r2SCAN, with independent particles gives Hg1 In1 Na1 in P-6m2 a film's extinction coefficient k at 365 nm of 3.01 and a film's refractive index n at 365 nm of 1.35.